Computed values

[r²SCAN] Ni3Co in Imm2, No. 44: net magnetic moment = 4.09 μB per formula unit
[r2SCAN+rVV10] karrooite (MgTi2O5) in Cmcm: net magnetic moment = 0.00 μB per formula unit
[r²SCAN] Co3SiGe2 in P-3m1, No. 164 (remark: another spin order may be lower): net magnetic moment = 2.75 μB per formula unit
[r2SCAN+rVV10] NbMo3O11 in P21/m (remark: the magnetic order is undecided): net magnetic moment = 0.69 μB per formula unit
[r2SCANh] TlCu6Cd6Al5S18 in Cm: net magnetic moment = 0.00 μB per formula unit
[vdW-DF-cx] InCdMoF6 in P312, No. 149 (remark: another spin order may be lower): net magnetic moment = 3.00 μB per formula unit
[r²SCAN] CrScFeYN4 in Cmmm, No. 65: net magnetic moment = 0.00 μB per formula unit
[r²SCAN] Co8Rh5Ir in C2, No. 5 (remark: another spin order may be lower): net magnetic moment = 20.30 μB per formula unit